DFT results

AlB2-type ScB2 in P6/mmm
functional: r²SCAN
temperature coefficient of resistance (TCR) at 300 K: 0.56 % per K
ρ(77 K): 0.22 μΩ·cm
resistivity of a 8 nm nanowire along the most favorable of the three axes at 300 K: 20 μΩ·cm
current-weighted electron mean free path at 300 K: 13 nm
Drude relaxation time at 300 K: 18 fs
electronic heat conductivity λ$_{e}$ at 300 K by the Wiedemann–Franz–Lorenz law: 84 W/m-K

rhombohedral Al$_{10}$ZnO$_{16}$ in R3m
functional: r²SCAN
remark: signs depend on the cell's orientation
electronic contribution to the Pockels coefficient r$_{33}$: 0.09 pm/V
electronic contribution to the Pockels coefficient r$_{22}$: -0.01 pm/V
electronic contribution to the Pockels coefficient r$_{13}$: -0.01 pm/V
electronic contribution to the Pockels coefficient r$_{51}$: -0.01 pm/V

Ca2AgIn3 in Pmm2
functional: r²SCAN
real part of the dielectric function at 633 nm: -10
imaginary part of the dielectric constant at a wavelength of 633 nm: 21

tetragonal Cu$_{2}$Ge in I4/mmm
functional: r²SCAN
free-carrier plasma energy without interband screening: 8.41 eV
lowest unscreened intraband plasma energy over electric-field directions: 6.93 eV
plasmonic figure of merit −ε′/ε″ at 633 nm: 0.66
solar-weighted absorptance of an optically thick sample: 27 %
T$_{lum}$ (film thickness 10 nm): 27 %
mean imaginary part of the interband dielectric function from 800 to 2500 nm: 26

Ba2Bi2O2Se3 in C2/m, (010) surface, ending in Se (out of Ba2Bi2O2Se3) over Ba2Bi2O2Se2 (out of Ba2Bi2O2Se3) and Ba2Bi2O2Se3, from the bulk band edges
functional: r²SCAN+rVV10
valence band maximum below the vacuum level: 5.15 eV

cubic plutonium antimonide (PuSb) in Fm$\bar{3}$m, (001) slab, film thickness 15.3 Å
functional: optB86b-vdW
remark: doubtful: it includes the strain energy of another functional's geometry
surface energy per unit area: 0.88 J/m²

triclinic PbSbF$_{7}$ in P$\bar{1}$, hole carriers
functional: HSE06 + SOC
Seebeck coefficient α for a doping density of 1e+18/cm³ at 900 K: 821 uV/K
Seebeck coefficient α for a doping density of 1e+19/cm³ at 900 K: 623 uV/K
Seebeck coefficient α for a doping density of 1e+20/cm³ at 900 K: 425 uV/K
Seebeck coefficient α for a doping density of 1e+21/cm³ at 900 K: 233 uV/K

Cs2KGaOS2 in P21/c, temperature: 300
functional: Boltzmann equation in the hybrid HSE06
mode-averaged relative phonon linewidth ⟨Γ/ω⟩ (HSE06 + BTE, 300 K): 8.74 %

monoclinic Ru$_{2}$Ca$_{3}$Ge$_{4}$ in C2/m
functional: r²SCAN
remark: metallic, and in good metals electrons carry most of the heat
K/G: 1.90
longitudinal wave velocity: 4.77 km/s
sound velocity v$_{T}$ (shear mode): 2.65 km/s
mean sound velocity v$_{m}$: 2.95 km/s
Debye characteristic temperature: 320 K
glass limit of κ$_{lat}$: 0.74 W/m-K

half-Heusler HfCoSb in F-43m
functional: BLYP
elastic constant C$_{33}$: 234 GPa
elastic constant C$_{44}$: 63.0 GPa
elastic constant C$_{66}$: 63.0 GPa

orthorhombic Au$_{3}$Ba$_{3}$As$_{2}$ in Cmcm
functional: r²SCAN+rVV10
mean imaginary part of the interband dielectric function from 800 to 2500 nm: 9.0

La2OTe2 in Ibam, electrons
functional: HSE06 + SOC
maximum power factor divided by relaxation time at 300 K: 2.7 ×10¹⁰ W/(m K² s)
maximum power factor divided by relaxation time at 600 K: 7.4 ×10¹⁰ W/(m K² s)
maximum power factor divided by relaxation time at 900 K: 13 ×10¹⁰ W/(m K² s)

TiC(100)/hexagonal CuI(10$\bar{1}$0) interface
functional: r²SCAN+rVV10
remark: this method failed a lab check: work of separation
work of separation per unit area: 0.67 J/m²

PtSe4 in P21/c
functional: HSE06 + SOC
thermopower of the undoped material at 300 K assuming DOS-proportional scattering: -1 uV/K
thermopower of the undoped material at 600 K assuming DOS-proportional scattering: 4 uV/K
thermopower of the undoped material at 900 K assuming DOS-proportional scattering: 12 uV/K

tetragonal PtTiCa$_{2}$O$_{6}$ in I4/m
functional: r²SCAN0
computed bandgap energy: 3.63 eV

tetragonal Fe$_{2}$Ra$_{2}$O$_{5}$ in P4/mmm
functional: r²SCAN+U shifted to the HSE06 gap
computed E$_{onset}$ − E$_{g}$: 0.99 eV
direct absorption onset at α = 10 μm⁻¹: 3.71 eV
direct absorption coefficient at 589 nm: 0.00 per μm
photovoltaic efficiency limit of a 0.5 μm film from direct optical transitions: 2.4 %

NdCd(110)/hexagonal BN(0001) interface
functional: r²SCAN+rVV10
remark: this method failed a lab check: work of separation
work of separation per unit area: 0.313 J/m²

trigonal SnPb$_{2}$STe$_{2}$ in P3m1
functional: r²SCAN
atomic volume: 31.4 Å^3/atom

4Hb-tantalum disulphide in P6$_{3}$/mmc
functional: HSE06+D3(BJ)
lowest Γ-point phonon frequency excluding acoustic modes (imaginary reported as negative): 26.09 1/cm

hexagonal GaRa$_{3}$N$_{3}$ in P6$_{3}$/m
functional: r²SCAN+rVV10
ε$_{2}$ at 3 eV excluding the intraband (Drude) term: 6.6
ε$_{2}$ at 5 eV excluding the intraband (Drude) term: 4.1

rock-salt lanthanum monophosphide, hafnium atom occupying a lanthanum lattice site, growth conditions giving the lowest defect formation energy
functional: r²SCAN+rVV10 with HSE06 band edges
midgap formation energy: 0.31 eV

orthorhombic Au$_{2}$FeLa$_{5}$ in Pbam
functional: r²SCAN
⟨V$_{Bader}$⟩(La): 26.4 Å3
⟨V$_{Bader}$⟩(Fe): 26.4 Å3
⟨V$_{Bader}$⟩(Au): 35.2 Å3

trigonal ReNbSeTe$_{3}$ in P3m1
functional: vdW-DF-C09
E$_{form}$: -0.21 eV per atom

triclinic C$_{9}$H$_{3}$BCl$_{4}$F$_{2}$N$_{2}$ in P$\bar{1}$
functional: r²SCAN+rVV10
N 2p orbital occupancy per atom: 3.5
nitrogen 2p band centre (filled states only, valence band top at zero): -6.06 eV
Cl 3p orbital occupancy per atom: 5.0
chlorine 3p band centre (filled states only, valence band top at zero): -3.85 eV
F 2p orbital occupancy per atom: 5.5
fluorine 2p band centre (filled states only, valence band top at zero): -4.89 eV

monoclinic Rb$_{3}$K$_{3}$H$_{4}$Br$_{2}$ in C2
functional: PBEsol
E$_{form}$: -0.72 eV per atom

rhombohedral ZnHgS$_{2}$ in R3m
functional: r²SCAN
LTC in the direction of easiest heat flow at 300 K from the phonon Boltzmann equation at the r2SCAN level: 2.00 W/m-K
lattice thermal conductivity enhancement on isotopic purification at 300 K (r2SCAN): 1.44 %

orthorhombic Pb$_{3}$SO$_{4}$I$_{2}$ in Amm2
functional: r²SCAN
lowest Γ-point phonon frequency excluding acoustic modes (imaginary reported as negative): -157.2 1/cm
mean high-frequency relative permittivity: 6.285
orientationally averaged refractive index in the long-wavelength limit: 2.507

hexagonal SnAu$_{6}$Pd in P$\bar{6}$m2
functional: r²SCAN
N(E$_{F}$): 0.31 per eV per atom

hexagonal Zn$_{6}$Ti$_{2}$Sc in P6/mmm
functional: r²SCAN
logarithmic volume derivative of the magnetic moment: 2.01
hydrostatic bulk modulus: 99.2 GPa

Mg2InB2 in R-3m, spin-orbit: if heavy
functional: isotropic Eliashberg theory in r²SCAN
T$_{c}$ (isotropic Migdal–Eliashberg): 0.4 K

orthorhombic BeCdTe$_{2}$ in Pmn2$_{1}$
functional: r²SCAN+rVV10
E$_{form}$: -0.45 eV per atom

tetragonal strontium hydride iodide (SrHI) in P4/nmm
functional: r²SCAN+rVV10
1D u$_{rms}$(Sr) at 0 K: 0.046 Å
1D u$_{rms}$(H) at 0 K: 0.144 Å
1D u$_{rms}$(I) at 0 K: 0.045 Å